DFT results

According to MACE-MPA-0 (machine-learned potential), MgHg₄S₅ (P3m1) has a volume of the conventional unit cell (20 atoms) of 526.2 Å³.
At the r2SCAN+rVV10 level, TlBa₂F₇ (P2₁/c) shows a unit cell volume (40 atoms) of 646.0 Å³ and a volume per atom of 16.15 Å³.
According to DFT (PBE), HfTiSi₂ (P2₁/m) has a volume of the unit cell of 129.4 Å³, a number of atoms in the cell of 8 and a volume per atom of 16.18 Å³.
At the DFT (r2SCAN) level, Y₂CSe (P6₃/mmc) shows a conventional cell volume of 162.7 Å³ and a number of formula units Z of 2.